Formula & Symmetry & Method & Remark & Result \\
\hline
Ti$_{6}$Al$_{3}$C$_{2}$N & P6$_{3}$22 & DFT (PBEsol) & - & cell volume V (24 atoms) 320.9 Å³ \\
CsCl-type InLa & Pm-3m & rev-vdW-DF2 & - & cell volume V (2 atoms) 60.61 Å³; volume per atom 30.30 Å³ \\
Zr5Ta3C4 & Cm & DFT (r2SCAN) & - & cell volume V (24 atoms) 381.1 Å³ \\
NiTiAl$_{2}$ & P3m1 & rSCAN & - & cell volume V 57.76 Å³; number of formula units Z 1 \\
Ta$_{2}$C (ditantalum carbide) & R$\bar{3}$m & DFT (PBEsol) & - & cell volume V (hexagonal axes) 123.3 Å³; number of atoms in the cell 9 \\
CuTlSe$_{2}$ & I$\bar{4}$2d & r²SCAN+SOC & - & cell volume V (16 atoms) 408.7 Å³ \\
MgMo$_{3}$F$_{20}$ & P$\bar{3}$ & r²SCAN+U+rVV10 & - & cell volume V 307.4 Å³; number of atoms in the cell 24 \\
Mg$_{2}$Cd$_{2}$ZnSe$_{5}$ & Imm2 & hybrid DFT (HSE06) & - & cell volume V 534.0 Å³; number of atoms in the cell 20; volume per atom 26.70 Å³ \\
CaIn$_{2}$ & P6$_{3}$/mmc & revTPSS & - & cell volume V (Z = 2) 157.3 Å³ \\
ZnScGaSeS$_{2}$Te & P1 & MACE-MPA-0+D3(BJ) (machine-learned potential) & - & cell volume V (7 atoms) 177.0 Å³; volume per atom 25.28 Å³ \\
LiYTeSe & R3m & r²SCAN+rVV10 & - & cell volume V (hexagonal axes) 306.7 Å³; number of atoms in the cell 12 \\
Y3Fe5O12 & Ia-3d & PBE0 & - & cell volume V 1891 Å³; number of formula units Z 8 \\
SiAs$_{2}$O$_{7}$ & P2$_{1}$/c & DFT (PBEsol) & - & cell volume V 214.3 Å³; number of atoms in the cell 20 \\
BaBiSbO$_{6}$ & P312 & MACE-MPA-0 (machine-learned potential) & - & cell volume V 157.2 Å³; number of formula units Z 1 \\
TiTa2C2 & C2/c & DFT (r2SCAN) & - & cell volume V 253.4 Å³; number of atoms in the cell 20 \\
Fe$_{11}$O$_{16}$ & Pm & hybrid DFT (HSE06) & - & cell volume V (Z = 1) 296.7 Å³ \\
Ba$_{2}$SrZn$_{3}$O$_{6}$ & C2 & DFT (r2SCAN) & - & cell volume V 389.0 Å³; number of atoms in the cell 24; volume per atom 16.21 Å³ \\
BaCr$_{2}$P$_{2}$ & I4/mmm & DFT (r2SCAN) & - & cell volume V (10 atoms) 205.6 Å³ \\
zircon-type lutetium vanadate & - & hybrid DFT (HSE06) & - & cell volume V 307.4 Å³; number of formula units Z 4 \\
CdClF & P4/nmm & r²SCAN+rVV10 & - & cell volume V (Z = 2) 98.58 Å³ \\
Zr2TiPt4Sb4 & I-42m & DFT (r2SCAN) & - & cell volume V (22 atoms) 496.5 Å³; volume per atom 22.57 Å³ \\
V2OF2 & C2/c & r²SCAN+U+rVV10 & - & cell volume V 233.6 Å³; number of atoms in the cell 20; volume per atom 11.68 Å³ \\
RhPd$_{4}$Cu$_{5}$ & P4/mmm & DFT (r2SCAN) & - & cell volume V (Z = 1) 131.5 Å³; volume per atom 13.15 Å³ \\
Mn$_{2}$CoIn & F$\bar{4}$3m & DFT (r2SCAN) & not the ground state & cell volume V 234.9 Å³; number of atoms in the cell 16; volume per atom 14.68 Å³ \\
Y$_{2}$InO & R$\bar{3}$m & DFT (PBEsol) & - & cell volume V (hexagonal axes, Z = 3) 240.3 Å³; volume per atom 20.03 Å³ \\
1T'''-moly disulfide & - & r²SCAN+rVV10 & - & cell volume V (Z = 3) 165.4 Å³ \\
CoPt$_{2}$Si$_{6}$ & P$\bar{3}$m1 & PET-OMat-S (machine-learned potential) & - & cell volume V 135.8 Å³; number of formula units Z 1 \\
SrCr$_{3}$Ga$_{5}$ & Amm2 & DFT (r2SCAN) & - & cell volume V 331.9 Å³; number of atoms in the cell 18 \\
CaTl$_{2}$SnSe$_{4}$ & I$\bar{4}$2m & MACE-MPA-0 (machine-learned potential) & - & cell volume V 488.8 Å³; number of atoms in the cell 16 \\
Pd7Se2 & P21/c & DFT (r2SCAN) & - & cell volume V 284.6 Å³; number of atoms in the cell 18 \\
PbBi$_{2}$S$_{4}$ & Cmcm & DFT (PBEsol) & - & cell volume V 711.8 Å³; number of atoms in the cell 28 \\
Sr$_{3}$In & Fm$\bar{3}$m & PBE+D3 & - & cell volume V (Z = 4) 633.8 Å³; volume per atom 39.61 Å³ \\